Calculated properties

## As1 Si1 W6 [Pm-3, #200]
HSE results
unit cell volume: 119.8 Å³
number of formula units Z: 1

## lutetium oxyiodide [P4/nmm, #129]
r²SCAN results
unit cell volume (Z = 2): 141.5 Å³
volume per atom: 23.59 Å³

## B1 Ba1 Bi1 S4 [C2/m, #12]
PET-OMAD-S (machine-learned potential) results
unit cell volume: 664.0 Å³
number of atoms in the cell: 28

## Co1 Fe1 P1 [P42/mmc, #131]
r²SCAN results
volume of the conventional unit cell: 70.44 Å³
number of atoms in the cell: 6
volume per atom: 11.74 Å³

## WReO6 [P4/mmm]
PET-OMat-S (machine-learned potential) results
unit cell volume (Z = 1): 112.1 Å³

## Mg5 S1 Te4 [Imm2, #44]
GGA-PBEsol results
unit cell volume: 616.9 Å³
number of formula units Z: 2
volume per atom: 30.84 Å³

## Li1 O4 Rb2 Ta1 [Cmc21, #36]
r²SCANh results
volume of the conventional unit cell (32 atoms): 590.1 Å³

## C [Fd-3m]
PET-OMat-S (machine-learned potential) results
conventional cell volume (8 atoms): 45.64 Å³

## SiWO5 [Pmma]
PET-OMat-S (machine-learned potential) results
unit cell volume: 166.7 Å³
number of atoms in the cell: 14

## Na2Co3Ni9As7 [P-6]
r²SCAN results
cell volume (21 atoms): 281.4 Å³

## Co3 Ge2 Si1 Ta3 [P-6, #174]
GGA-PBE results
unit cell volume: 125.7 Å³
number of formula units Z: 1
volume per atom: 13.97 Å³

## C4 O2 Se4 [P21/c, #14]
rVV10 results
unit cell volume (Z = 2): 376.5 Å³
volume per atom: 18.83 Å³

## In3 Ni2 [P-3m1, #164]
HISS results
cell volume V: 86.49 Å³
number of atoms in the cell: 5

## Al2Ir [Pmmm]
HSE12s results
unit cell volume: 84.23 Å³
number of atoms in the cell: 6

## Ag1 Ba2 In4 Zn3 [P-4m2, #115]
r²SCAN results
cell volume V: 259.0 Å³
number of formula units Z: 1

## lithium niobate [Pnma, #62]
GGA-PBE results
cell volume (Z = 4): 228.0 Å³
volume per atom: 11.40 Å³

## As1 Ga4 N2 P1 [Pmm2, #25]
PET-MAD-S 1.6 (machine-learned potential) results
unit cell volume (Z = 1): 127.8 Å³
volume per atom: 15.97 Å³

## Ag2 Pd5 Zr1 [I4/mmm, #139]
PET-MAD-S 1.6 (machine-learned potential) results
cell volume V (16 atoms): 258.8 Å³
volume per atom: 16.18 Å³

## Al1 B5 N6 [P-62m, #189]
rVV10 results
volume of the conventional unit cell (12 atoms): 118.1 Å³
volume per atom: 9.845 Å³

## HfZrO4 [Pc]
GGA-PBE results
conventional cell volume: 142.2 Å³
number of atoms in the cell: 12

## CaAu4Al3 [P4/mmm]
r²SCAN results
unit-cell volume (Z = 1): 157.0 Å³
volume per atom: 19.63 Å³

## Hf1 Se2 Te2 Zr1 [C2/m, #12]
rVV10 results
cell volume V (12 atoms): 349.0 Å³

## ThHf2Te6 [R-3]
r²SCAN+rVV10 results
conventional cell volume (hexagonal axes): 915.3 Å³
number of atoms in the cell: 27

## La8 P4 S1 Se2 [C2/m, #12]
HSE results
cell volume (30 atoms): 867.4 Å³